Computed values

r2SCAN+U gives FeCr3(PO4)6 (P1, triclinic) a volume of 12.4 Å³/atom.
r²SCAN predicts that Mn9Ir4Pd7 (P4mm) has a volume of 14.3 Å³/atom.
r²SCAN predicts that Co2NiGe2 (R3m, rhombohedral) (+0.8% uniaxial strain parallel to [11-20]) has a volume of 11.8 Å³/atom.
r²SCAN predicts that Sc5Hf3C8 (R-3m) has a volume of 12.7 Å³/atom.